First-principles data

At the r²SCAN+rVV10 level, the thallium mercury indium chloride TlHgInCl4 in C2/m, #12 shows a computed smallest direct gap including spin–orbit coupling (SOC) of 2.76 eV.